DFT results

| crystal | space group | case | functional | result |
|---|---|---|---|---|
| Sc7Si2Te2 | #44 | - | r2SCAN | avg. Bader charge (Sc) 1.24 e; avg. Bader charge (Si) -2.65 e; avg. Bader charge (Te) -1.71 e |
| P42/nmc HfO2(001) on Fm-3m SrO(100) | - | - | r2SCAN+rVV10 | work of separation 1.25 J m⁻²; shortest nearest-neighbor distance across the interface 2.59 Å; interface dipole barrier 2.52 eV |
| CaYPdCu | #38 | - | r2SCAN | distance between the nearest palladium and copper atoms 2.66 Å; distance between the nearest yttrium and copper atoms 2.95 Å; distance between the nearest calcium and copper atoms 3.01 Å |
| Ba3P4 (010) on a BaS (100) substrate | - | - | r2SCAN+rVV10 | work of separation 0.478 J m⁻²; shortest nearest-neighbor distance across the interface 3.07 Å; interface dipole barrier 0.327 eV |
| zinc-blende BN (111)B/PbCl2 (001) heterostructure | - | - | r2SCAN+rVV10 with HSE06 band edges | valence band discontinuity ΔEv (positive if higher in BN) 1.47 eV; conduction band discontinuity ΔEc (positive if higher in BN) 3.00 eV |
| Ca4Ti3O10 | Pbca | - | r2SCAN | average longitudinal optical (LO) phonon energy 79 meV |
| PbCdZn2Se4 | I-4 | (100) surface, 15.3 Å film | HSE06 | specific surface energy 0.27 J m⁻² |
| Sr3ZnTa2O9 | P-3m1 | holes | r2SCAN + spin-orbit coupling | thermopower S with 1e+18 carriers/cm³ at 600 K 800 μV/K; thermopower S with 1e+19 carriers/cm³ at 600 K 602 μV/K; thermopower S with 1e+20 carriers/cm³ at 600 K 405 μV/K; thermopower S with 1e+21 carriers/cm³ at 600 K 214 μV/K |
| Sc2TiN3 | P-3m1 | - | r2SCAN | G 186 GPa; elastic modulus (E) 444 GPa |
| InMo6S8 | R-3 | (10-11) surface, ending in half a plane of In over S | r2SCAN | specific surface energy 0.41 J m⁻² |
| C7H5BrO3 | #2 | - | HSE06 | calculated band gap 3.61 eV |
| Sr3AlSb3 | #64 | neutral antimony vacancy defect, 8f (0, 0.21, 0.39), under antimony-rich growth conditions | r2SCAN+rVV10 | formation enthalpy 3.03 eV |